{"formula": "baddeleyite-type HfO2", "case": "nearest-neighbor Nb_Hf–Si_Hf pair", "xc": "HSE06", "remark": "shallow levels aren't counted", "highest stable q [e]": 2, "lowest stable charge state [e]": -3}